MnCu4In (space group P63mc) was studied in DFT-r2SCAN, where its quadrupole coupling size (In) equals 51.1 MHz and its highest NQR line (In) equals 8.51 MHz.
ZrZnSb2 (space group P4/mmm) was studied in DFT-r2SCAN, where its quadrupole coupling size (Zn) equals 19.3 MHz, its highest NQR line (Zn) equals 5.78 MHz, its field gradient Vzz (Sb) equals 20.9 ×10²¹ V/m², its field gradient's asymmetry (Sb) equals 0.00, its quadrupole coupling size (Sb) equals 275 MHz and its highest NQR line (Sb) equals 82.4 MHz.
ScPtZn2 (space group Pmmn) was studied in DFT-r2SCAN, where its quadrupole coupling size (Zn) equals 7.16 MHz and its highest NQR line (Zn) equals 2.04 MHz.
SrIn2Se4 (space group Cccm) was studied in r2SCAN+rVV10, where its quadrupole coupling size (In) equals 135 MHz and its highest NQR line (In) equals 21.8 MHz.
ordered AuIn0.5Ga0.5 (space group P21/m) was studied in DFT-r2SCAN, where its quadrupole coupling size (Ga) equals 12.8 MHz and its highest NQR line (Ga) equals 7.16 MHz.
Within DFT-r2SCAN, TaNbIrPd (space group Pmmm) is found to have a quadrupole coupling size (Ta) of 369 MHz and a field gradient Vzz (Nb) of -1.97 ×10²¹ V/m².
BaMgCr2O8 (space group P-3m1) was studied in DFT-r2SCAN, where its quadrupole coupling size (Mg) equals 2.66 MHz, its highest NQR line (Mg) equals 0.798 MHz, its field gradient Vzz (Cr) equals 1.65 ×10²¹ V/m², its field gradient's asymmetry (Cr) equals 0.00, its quadrupole coupling size (Cr) equals 5.97 MHz and its highest NQR line (Cr) equals 2.99 MHz.
Within DFT-r2SCAN, ThCoGe (space group Cmcm) is found to have a quadrupole coupling size (Co) of 70.2 MHz, a highest NQR line (Co) of 15.0 MHz, a field gradient Vzz (Ge) of 4.30 ×10²¹ V/m², a field gradient's asymmetry (Ge) of 0.30, a quadrupole coupling size (Ge) of 20.4 MHz and a highest NQR line (Ge) of 3.37 MHz.
Within DFT-r2SCAN, TaV2Ga2 (space group C2/m) is found to have a quadrupole coupling size (V) of 1.83 MHz, a highest NQR line (V) of 0.384 MHz, a field gradient Vzz (Ga) of -7.36 ×10²¹ V/m², a field gradient's asymmetry (Ga) of 0.72, a quadrupole coupling size (Ga) of 30.4 MHz and a highest NQR line (Ga) of 16.5 MHz.
Within DFT-r2SCAN, Mg4NiBi (space group Immm) is found to have a quadrupole coupling size (Bi) of 276 MHz and a highest NQR line (Bi) of 45.2 MHz.
BaCaZrSnO6 (space group F-43m) was studied in DFT-r2SCAN, where its quadrupole coupling size (O) equals 2.22 MHz and its highest NQR line (O) equals 0.612 MHz.
Ba2NiZnN (space group P4/mmm) was studied in DFT-r2SCAN, where its quadrupole coupling size (Zn) equals 9.32 MHz and its highest NQR line (Zn) equals 2.80 MHz.